Computed values

PET-MAD-S 1.6 (machine-learned potential) gives Na2AgTlF6 (R3) a conventional cell volume (hexagonal axes) of 444.2 Å³ and a number of atoms in the cell of 30.
PET-OMat-S (machine-learned potential) gives MnVP2 (Pmn21) a conventional cell volume of 102.8 Å³ and a number of formula units Z of 2.
r2SCAN+rVV10 gives PdSb18Te9 (P2/m) a conventional cell volume of 1750 Å³ and a number of formula units Z of 2.
DFT-PBEsol predicts that Sc2Ru2Al (Immm) has a conventional cell volume of 172.0 Å³, a number of formula units Z of 2 and a volume per atom of 17.20 Å³.
r2SCAN+rVV10 gives Li4Sr3La5O12 (Pm) a conventional cell volume of 342.5 Å³, a number of formula units Z of 1 and a volume per atom of 14.27 Å³.
optB88-vdW gives Ba4H4AtCl3 (I4mm) a conventional cell volume (Z = 2) of 611.2 Å³ and a volume per atom of 25.47 Å³.
r2SCAN+U predicts that Mg2(PO4)F (I41/amd) has a conventional cell volume of 350.7 Å³, a number of atoms in the cell of 32 and a volume per atom of 10.96 Å³.
DFT-r2SCAN predicts that Ca4Ni10H13 (P4/nmm) has a conventional cell volume (Z = 2) of 497.3 Å³ and a volume per atom of 9.210 Å³.